Calculated properties

crystal	symmetry	functional	conventional cell volume [Å³]	number of formula units Z
ZrFeBC	P4mm	PBEsol	84.48	2